DFT results

MgGaSbTe (P3m1)
functional: r2SCAN+rVV10
first-stage gravimetric tellurium release capacity: 37.2 %